Task: estimate the PBEsol result for RbNaCdTeSe (space group Ama2).
Answer: conduction-band effective mass 0.18 m0

Q: What does r2SCAN+rVV10 give for monoclinic S (space group C2, monoclinic)?
A: The conduction-band effective mass is 1.30 m0.

Task: estimate the r2SCAN+U result for orthorhombic MnMgO3 (space group Pnma, orthorhombic).
Answer: conduction-band effective mass 1.00 m0

Q: What does HSE06 give for monoclinic MgSrBa2S4 (space group P2/m, monoclinic)?
A: The conduction-band effective mass is 0.45 m0.

Task: estimate the r2SCAN result for RbMgPO4 (space group Pnma).
Answer: conduction-band effective mass 0.52 m0

Q: What does r2SCAN+rVV10 give for trigonal SmPbRbBr6 (space group P-31c, trigonal)?
A: The conduction-band effective mass is 10.00 m0.

Q: What does LDA give for trigonal Bi2BaO6 (space group P-31m, trigonal)?
A: The conduction-band effective mass is 0.42 m0.

Task: estimate the r2SCAN result for 6H-perovskite Ru2HoBa3O9.
Answer: conduction-band effective mass 9.50 m0

Task: estimate the rMS-RPBEl result for orthorhombic Cu2BeSiS4 (space group Amm2, orthorhombic).
Answer: conduction-band effective mass 0.33 m0

Q: What does r2SCAN+rVV10 give for C11H13CuNO6 (space group P21)?
A: The conduction-band effective mass is 15.00 m0.

Task: estimate the r2SCAN result for spinel Mg2GeO4 (at 7.5 GPa).
Answer: conduction-band effective mass 0.36 m0

Q: What does r2SCAN give for rhombohedral PuCe3Sr4N8 (space group R-3m, rhombohedral)?
A: The conduction-band effective mass is 13.00 m0.

Task: estimate the r2SCAN+rVV10 result for CaBr4 (space group P-1).
Answer: conduction-band effective mass 0.87 m0

Q: What does r2SCAN+rVV10 give for BaAg2GeSe2S2 (space group C2)?
A: The conduction-band effective mass is 0.41 m0.

Q: What does r2SCAN give for orthorhombic InNaOSe (space group Pmc2_1, orthorhombic)?
A: The conduction-band effective mass is 0.27 m0.

Q: What does r2SCAN give for HfZrO4 (space group P-4m2)?
A: The conduction-band effective mass is 0.90 m0.

Task: estimate the r2SCAN+rVV10, without spin-orbit coupling, over all directions result for trigonal Sn2Sb2Se5 (space group P-3m1, trigonal).
Answer: conduction-band effective mass 0.23 m0

Q: What does r2SCAN+U give for Rb2KMoF6 (space group Fm-3m)?
A: The conduction-band effective mass is 0.53 m0.

Q: What does r2SCAN+rVV10 give for tetragonal Na2RbAsS4 (space group I-42m, tetragonal)?
A: The conduction-band effective mass is 0.80 m0.

Task: estimate the TM result for cubic BiHgBaCs (space group F-43m, cubic).
Answer: conduction-band effective mass 0.17 m0

Q: What does r2SCAN give for Ba7SiO4(BO3)3Br (space group P63mc)?
A: The conduction-band effective mass is 1.80 m0.

Q: What does r2SCAN give for monoclinic K2SiO2N2H4 (space group P2_1/c, monoclinic)?
A: The conduction-band effective mass is 0.49 m0.

Q: What does r2SCAN give for orthorhombic CrLi2KH6 (space group Pnnm, orthorhombic)?
A: The conduction-band effective mass is 3.10 m0.

Q: What does mTASK give for alpha-Mg2C3 (at 6 GPa)?
A: The conduction-band effective mass is 0.45 m0.